Simulation summary

Ti2Ga3Al (space group No. 65) / r²SCAN with the coupling to phonons / Sommerfeld coefficient γ in r2SCAN, with any correction for spin-orbit coupling: 6.05 mJ/(mol K²)